At the r2SCAN level, Zn8SeTe7 (Pmm2) shows a hole effective mass (harmonic mean over directions) of 0.271 m0.